Calculated properties

compound  space group  theory  formation energy [eV per atom]
YRu$_{2}$Si$_{2}$  I4/mmm  r²SCAN  -1.0